First-principles data

We ran r2SCAN+rVV10 on IrS4 (#14) and found that its unit cell volume (10 atoms) is 186.2 Å³ and its volume per atom is 18.62 Å³.
When Cu2InSn (#26) is calculated with PET-OMat-S (machine-learned potential), the unit-cell volume is 146.9 Å³ and the number of formula units Z is 2.
When Hf2ZrCrC4 (#12) is calculated with PET-OMat-S (machine-learned potential), the unit cell volume is 187.7 Å³ and the number of formula units Z is 2.
When Fe2Ni3 (#12) is calculated with DFT (r2SCAN), the volume of the conventional unit cell is 110.8 Å³ and the number of formula units Z is 2.
We ran PET-OMAD-S (machine-learned potential) on PtIn2 (#225) and found that its unit cell volume is 259.0 Å³ and its number of formula units Z is 4.
When ScAg3As2O8 (#12) is calculated with r2SCAN+D3(BJ)-ATM+SOC, the cell volume V is 370.2 Å³ and the number of formula units Z is 2.
We ran DFT (r2SCAN) on Cu2Mg3S4 (#215) and found that its volume of the conventional unit cell (9 atoms) is 177.3 Å³.
We ran HISS+SOC on Be2Cu (Fd-3m) and found that its cell volume is 214.5 Å³ and its number of atoms in the cell is 24.